{"formula": "Zn₂Se₃O₈", "sg": "C2/c", "xc": "r2SCAN meta-GGA", "m*_h (6° off [101̄]) [m_0]": 5.1, "b-axis hole effective mass [m_0]": 8.9, "hole effective mass along [101] [m_0]": 15}
{"formula": "TeSe2", "sg": "C2/m", "xc": "HISS", "computed energy gap [eV]": 0.91}
{"formula": "BeSnAsP", "sg": "I212121", "xc": "HSE06 + spin-orbit coupling", "intrinsic carrier concentration n_i at T = 900 K [cm^-3]": 1.3e+16}
{"formula": "Pa₂CeCaO₈", "sg": "I4̄m2", "xc": "r2SCAN meta-GGA", "stiffness coefficient c11 [GPa]": 367, "stiffness coefficient c12 [GPa]": 104, "stiffness coefficient c13 [GPa]": 106, "stiffness coefficient c33 [GPa]": 395, "stiffness coefficient c44 [GPa]": 54.7, "stiffness coefficient c66 [GPa]": 46.9}
{"formula": "TiCs₂Te₂S", "sg": "C2/m", "xc": "r2SCAN+rVV10", "formation energy relative to the convex hull [meV per atom]": 40, "crystal binding energy relative to isolated atoms [eV atom⁻¹]": 3.73, "calculated density [g/cm³]": 3.93, "DFT+SOC formation energy [eV atom⁻¹]": -1.302}
{"formula": "Sn₃Ni₁₂Ta", "sg": "P4/mmm", "xc": "r2SCAN meta-GGA", "Fermi-level DOS including spin-orbit effects [per eV per atom]": 0.22}
{"formula": "Co₃SrB₂", "sg": "P6/mmm", "xc": "r2SCAN meta-GGA", "imaginary part of the interband dielectric function at 3 eV": 12, "imaginary part of the interband dielectric function at 5 eV": 5.9}
{"formula": "Zn₂IrBa₂", "sg": "C2/m", "xc": "r2SCAN meta-GGA", "imaginary part of the interband dielectric function at 0.5 eV": 42, "imaginary part of the interband dielectric function at 0.75 eV": 34, "imaginary part of the interband dielectric function at 1 eV": 22, "imaginary part of the interband dielectric function at 1.25 eV": 18, "imaginary part of the interband dielectric function at 1.5 eV": 18, "imaginary part of the interband dielectric function at 2 eV": 15}
{"formula": "SnPt₆Co", "sg": "P4/mmm", "case": "(001)-plane biaxial strain: +2%", "xc": "AM05", "density of states within about 0.2 eV of the Fermi energy [states/eV per atom]": 1.192, "spin polarization near the Fermi level [%]": -43.78, "largest local spin magnetic moment μ_spin [μ_B]": 2.246, "strain-induced change in total energy [meV per atom]": 8.757, "average in-plane normal stress (+ tensile, − compressive) [GPa]": 4.572}
{"formula": "tetragonal AlGaAs₂(112) [zincblende (110)]/cubic Si(110) heterostructure, fit 3", "xc": "r2SCAN+rVV10 with HSE06 band edges", "valence band step from the substrate to the film [eV]": -0.146, "conduction band step from the substrate to the film [eV]": 0.489}
{"formula": "ZnAg₂Cu", "sg": "P4mm", "xc": "r2SCAN meta-GGA", "unscreened free-carrier plasma energy ħω_p [eV]": 8.73, "minimum unscreened plasma energy over polarizations [eV]": 8.23, "plasmonic quality factor −ε_1/ε_2 at 633 nm": 5.2, "solar absorptance of an opaque sample [%]": 14, "visible transmittance T_vis at a film thickness of 10 nm [%]": 49, "hyperbolic bandwidth [eV]": 0.00}
{"formula": "IrLuH₃", "sg": "Cmcm", "xc": "r2SCAN meta-GGA", "mean Bader atomic volume of lutetium [Å3]": 12.7, "mean Bader atomic volume of iridium [Å3]": 20.1, "mean Bader atomic volume of hydrogen [Å3]": 5.0}
{"formula": "amorphous As58Se42", "xc": "r2SCAN+D3", "remark": "a learned potential made the glass", "per-atom formation energy [eV atom⁻¹]": 0.026}
{"formula": "AGGS (AgGaGeS₄)", "sg": "I4̄", "case": "Si_Ga defect", "xc": "r2SCAN with HSE06 band edges", "unpaired electron count at charge +1": 0.00, "unpaired electron count at charge 0": 1, "unpaired electron count at charge -1": 0.00}
{"formula": "WMgSe₄", "sg": "P2/c", "xc": "DFT-LDA", "E_f [eV atom⁻¹]": -0.43}
{"formula": "1T-zirconium diselenide", "case": "Liᵢ defect, optimal growth conditions for forming the defect", "xc": "r2SCAN+rVV10 with HSE06 band edges", "E_form at the VBM (q = +1) [eV]": -0.99, "E_form at the VBM (q = 0) [eV]": -0.04}
{"formula": "Ca₄SiAs", "sg": "P4/mmm", "xc": "r2SCAN meta-GGA", "reflectivity for light of wavelength 450 nm [%]": 31, "reflectivity for light of wavelength 550 nm [%]": 30, "reflectivity for light of wavelength 633 nm [%]": 27, "reflectivity for light of wavelength 650 nm [%]": 27}
{"formula": "Pt₃Zn₂O₈", "sg": "C2/m", "case": "free holes", "xc": "HSE06 + spin-orbit coupling", "900 K Seebeck coefficient when doped to 1e+18 carriers per cubic centimeter [uV/K]": 788, "900 K Seebeck coefficient when doped to 1e+19 carriers per cubic centimeter [uV/K]": 590, "900 K Seebeck coefficient when doped to 1e+20 carriers per cubic centimeter [uV/K]": 393, "900 K Seebeck coefficient when doped to 1e+21 carriers per cubic centimeter [uV/K]": 205}
{"formula": "Cu₃PbRb₄F₁₂", "sg": "Im3̄m", "xc": "r2SCAN+U", "principal component of the electric field gradient at the rubidium site [×10²¹ V/m²]": 5.48, "asymmetry parameter of the electric field gradient at Rb": 0.00, "magnitude of the Rb quadrupole coupling constant [MHz]": 17.7, "highest nuclear quadrupole resonance frequency of rubidium [MHz]": 8.85, "principal component of the electric field gradient at the lead site [×10²¹ V/m²]": 0.00, "principal component of the electric field gradient at the copper site [×10²¹ V/m²]": 28.8}
{"formula": "Y2S3", "sg": "Pbcn", "xc": "r2SCAN+rVV10", "calculated density [g/cm³]": 3.76, "energy relative to competing phases [meV per atom]": 46, "crystal binding energy relative to isolated atoms [eV atom⁻¹]": 5.96, "expt.": "Y2S3 (P21/m): cohesive energy 5.91 eV per atom (heats of formation); Y2S3 (monoclinic, P21/m): density 3.91 g/cm³"}
{"formula": "MoScLaO₆", "sg": "P312", "xc": "r2SCAN meta-GGA", "modulus of rigidity (G) [GPa]": 51.0, "E [GPa]": 136, "Poisson coefficient": 0.33, "calculated density [g/cm³]": 5.02, "B [GPa]": 130, "A^U": 0.81}
{"formula": "Hf(CN2)2", "sg": "Pbcn", "case": "Mn on Hf's site", "xc": "r2SCAN, against HSE06's band edges", "energy of the defect's acceptor level (E_VBM = 0) [eV]": 1.57, "depth of the defect's deepest level from the nearer band edge [eV]": 1.73, "defect emission peak energy [eV]": 1.43, "classical capture barrier [eV]": 0.73}
{"formula": "Fe₄Ti₃Zr", "sg": "P4/mmm", "xc": "r2SCAN meta-GGA", "principal component of the electric field gradient at the zirconium site [×10²¹ V/m²]": 0.14, "asymmetry parameter of the electric field gradient at Zr": 0.00, "magnitude of the Zr quadrupole coupling constant [MHz]": 0.604, "highest nuclear quadrupole resonance frequency of zirconium [MHz]": 0.181, "principal component of the electric field gradient at the iron site [×10²¹ V/m²]": -0.41, "asymmetry parameter of the electric field gradient at Fe": 0.51}
{"formula": "ReSm₃O₇", "sg": "Amm2", "xc": "HSE06 hybrid DFT", "remark": "4f moments left out", "largest magnitude of the magnetisation integrated over one Re-centred atomic sphere [μ_B]": 0.86}